Zr2CoNi (P-1)
functional: r2SCAN
energy above hull: 60 meV/atom
cohesive energy: 5.52 eV/atom
states at Fermi level: 0.85 per eV per atom
unenhanced Sommerfeld coefficient: 8.00 mJ/(mol K²)
density: 7.67 g/cm³

orthorhombic AuNiY2 (Amm2)
functional: r2SCAN
energy above hull: 26 meV/atom
cohesive energy: 4.72 eV/atom
states at Fermi level: 0.59 per eV per atom
unenhanced Sommerfeld coefficient: 5.60 mJ/(mol K²)
density: 8.15 g/cm³
formation energy with spin-orbit coupling: -0.665 eV/atom